{"compound": "FeAsP", "space_group": "Pmn21", "method": "r²SCAN", "isochoric heat capacity (50 K) [J/(mol K)]": 5.7, "isochoric heat capacity (100 K) [J/(mol K)]": 25.8, "isochoric heat capacity (200 K) [J/(mol K)]": 53.4, "isochoric heat capacity (298 K) [J/(mol K)]": 63.6, "isochoric heat capacity (600 K) [J/(mol K)]": 71.7, "isochoric heat capacity (1000 K) [J/(mol K)]": 73.8}
{"compound": "BaZnBe2(BO3)2F2", "space_group": "P-3", "method": "r²SCAN", "isochoric heat capacity (50 K) [J/(mol K)]": 31, "isochoric heat capacity (100 K) [J/(mol K)]": 87, "isochoric heat capacity (200 K) [J/(mol K)]": 168, "isochoric heat capacity (298 K) [J/(mol K)]": 220, "isochoric heat capacity (600 K) [J/(mol K)]": 297, "isochoric heat capacity (1000 K) [J/(mol K)]": 328}